Task: estimate the r2SCAN meta-GGA result for TaNb₄Zn (P4/mmm, tetragonal).
Answer: optical reflectivity R at 450 nm 54 %, optical reflectivity R at 550 nm 60 %, optical reflectivity R at 633 nm 61 % and optical reflectivity R at 650 nm 62 %

Task: estimate the r2SCAN meta-GGA result for TaVMo (P4/nmm, tetragonal).
Answer: optical reflectivity R at 450 nm 55 %, optical reflectivity R at 550 nm 59 %, optical reflectivity R at 633 nm 59 % and optical reflectivity R at 650 nm 59 %

Task: estimate the r2SCAN meta-GGA result for VNi4Ru (Cmcm).
Answer: optical reflectivity R at 450 nm 68 %, optical reflectivity R at 550 nm 71 %, optical reflectivity R at 633 nm 70 % and optical reflectivity R at 650 nm 70 %

Q: What does r2SCAN meta-GGA give for FePd₅Au₂ (I4/mmm, tetragonal)?
A: The optical reflectivity R at 450 nm is 58 %, the optical reflectivity R at 550 nm is 62 %, the optical reflectivity R at 633 nm is 65 % and the optical reflectivity R at 650 nm is 65 %.

Q: What does r²SCAN+rVV10 give for SrZrSb₂ (R-3m, rhombohedral)?
A: The optical reflectivity R at 450 nm is 36 %, the optical reflectivity R at 550 nm is 29 %, the optical reflectivity R at 633 nm is 35 % and the optical reflectivity R at 650 nm is 38 %.

Task: estimate the r2SCAN meta-GGA result for SrIrZn₂ (Cmcm, orthorhombic).
Answer: optical reflectivity R at 450 nm 55 %, optical reflectivity R at 550 nm 57 %, optical reflectivity R at 633 nm 57 % and optical reflectivity R at 650 nm 56 %

Q: What does r2SCAN meta-GGA give for SrAu5Si2 (Immm)?
A: The optical reflectivity R at 450 nm is 44 %, the optical reflectivity R at 550 nm is 57 %, the optical reflectivity R at 633 nm is 61 % and the optical reflectivity R at 650 nm is 61 %.

Q: What does r2SCAN meta-GGA give for La2Ni4GeSi3 (P-4m2)?
A: The optical reflectivity R at 450 nm is 39 %, the optical reflectivity R at 550 nm is 45 %, the optical reflectivity R at 633 nm is 45 % and the optical reflectivity R at 650 nm is 46 %.

Q: What does r2SCAN meta-GGA give for Pd₅Sn₂ (Cccm, orthorhombic)?
A: The optical reflectivity R at 450 nm is 54 %, the optical reflectivity R at 550 nm is 56 %, the optical reflectivity R at 633 nm is 61 % and the optical reflectivity R at 650 nm is 61 %.

Q: What does r2SCAN meta-GGA give for MgGaAl₃ (P2₁/m, monoclinic)?
A: The optical reflectivity R at 450 nm is 84 %, the optical reflectivity R at 550 nm is 83 %, the optical reflectivity R at 633 nm is 82 % and the optical reflectivity R at 650 nm is 81 %.

Q: What does r2SCAN meta-GGA give for NiRhAl₂ (Pmma, orthorhombic)?
A: The optical reflectivity R at 450 nm is 39 %, the optical reflectivity R at 550 nm is 45 %, the optical reflectivity R at 633 nm is 54 % and the optical reflectivity R at 650 nm is 56 %.

Q: What does r2SCAN meta-GGA give for Hf2Zr (Cmcm)?
A: The optical reflectivity R at 450 nm is 58 %, the optical reflectivity R at 550 nm is 60 %, the optical reflectivity R at 633 nm is 57 % and the optical reflectivity R at 650 nm is 56 %.

Q: What does r2SCAN meta-GGA give for YNi₂In₃ (Cmcm, orthorhombic)?
A: The optical reflectivity R at 450 nm is 53 %, the optical reflectivity R at 550 nm is 53 %, the optical reflectivity R at 633 nm is 55 % and the optical reflectivity R at 650 nm is 56 %.

Q: What does r2SCAN meta-GGA give for Ba₄CaNb₃O₁₂ (Im-3m, cubic)?
A: The optical reflectivity R at 450 nm is 14 %, the optical reflectivity R at 550 nm is 13 %, the optical reflectivity R at 633 nm is 10 % and the optical reflectivity R at 650 nm is 10 %.

Task: estimate the r2SCAN meta-GGA result for SrAg₃Si (P4/nmm, tetragonal).
Answer: optical reflectivity R at 450 nm 60 %, optical reflectivity R at 550 nm 63 %, optical reflectivity R at 633 nm 58 % and optical reflectivity R at 650 nm 57 %

Q: What does r2SCAN meta-GGA give for Sc₂Rh₃In (P4/mmm, tetragonal)?
A: The optical reflectivity R at 450 nm is 34 %, the optical reflectivity R at 550 nm is 44 %, the optical reflectivity R at 633 nm is 51 % and the optical reflectivity R at 650 nm is 52 %.